Calculated properties

At the MACE-MPA-0 (machine-learned potential) level, α-CuGaO2 shows a volume of the conventional unit cell (hexagonal axes, 12 atoms) of 137.8 Å³ and a volume per atom of 11.48 Å³.

According to PBEsol, LaY3PSbBi2 (Pm) has a volume of the conventional unit cell of 230.8 Å³, a number of atoms in the cell of 8 and a volume per atom of 28.85 Å³.

At the r2SCAN level, K3Zn2Cl2F5 (I4/mmm, No. 139) shows a volume of the conventional unit cell of 401.8 Å³ and a number of formula units Z of 2.

At the HSE06 level, PdTi3O7 (P21/m, No. 11) shows a volume of the conventional unit cell (Z = 2) of 299.0 Å³.

According to CAM-B3LYP, SbNi2GaO6 (R3, No. 146) has a volume of the conventional unit cell (hexagonal axes) of 308.8 Å³, a number of atoms in the cell of 30 and a volume per atom of 10.29 Å³.

At the mBEEF level, Ba2As3P3 (Cm, No. 8) shows a volume of the conventional unit cell of 436.6 Å³ and a number of formula units Z of 2.

According to PBEsol, CaInCrF6 (P312, No. 149) has a volume of the conventional unit cell of 154.9 Å³ and a number of atoms in the cell of 9.

At the PET-OMAD-S+D3(BJ) (machine-learned potential) level, TaVO5 (P21/m, No. 11) shows a volume of the conventional unit cell of 159.2 Å³ and a number of atoms in the cell of 14.